* ordered Al0.5In0.5N [R3m]: GGA-PBE volume of the unit cell (hexagonal axes, 12 atoms) 158.8 Å³
* Cu3AgZn2Si2Te8 [C2]: GGA-PBEsol unit-cell volume (32 atoms) 856.8 Å³
* Ba2TiVS6 [P-3m1]: SevenNet-0 (machine-learned potential) cell volume V 231.6 Å³, number of formula units Z 1
* NbMoCu6 [P4/mmm]: HSE unit cell volume 104.0 Å³, number of atoms in the cell 8
* ReIn [P6/mmm]: r²SCAN unit cell volume (6 atoms) 122.4 Å³, volume per atom 20.40 Å³
* ordered Mg0.5Cd0.25Zn0.25Se [P4/mmm]: r²SCAN unit cell volume (8 atoms) 166.8 Å³, volume per atom 20.85 Å³
* TiSe3 (titanium triselenide) [P21/m]: r2SCAN+rVV10 unit cell volume (8 atoms) 174.0 Å³
* Ba3Si6O7(CN2)2N4 [P1]: PBE0 unit cell volume 1155 Å³, number of formula units Z 3
* cuprite-type Ag2O [Pn-3m]: GGA-PBE conventional cell volume 112.6 Å³, number of atoms in the cell 6
* Li4BeTeBr4 [P3m1]: r²SCAN unit cell volume (10 atoms) 244.4 Å³, volume per atom 24.44 Å³
* TiWRu2 [P4/mmm]: GGA-PBE conventional cell volume (4 atoms) 59.01 Å³
* NbPt [P4/mmm]: TPSS conventional cell volume 32.31 Å³, number of atoms in the cell 2
* Mg3Y3RhAgAu [P-6]: r²SCAN conventional cell volume 200.7 Å³, number of formula units Z 1, volume per atom 22.30 Å³
* LiAlSe2 (lithium aluminum selenide) [I-42d]: RPBE volume of the conventional unit cell 393.1 Å³, number of formula units Z 4
* Sr3GeO5 [P-43m]: MS1 unit cell volume (Z = 1) 151.1 Å³
* ordered Sr0.5Ca0.5HfO3 [P4/mmm]: DFT-LDA unit cell volume (10 atoms) 133.3 Å³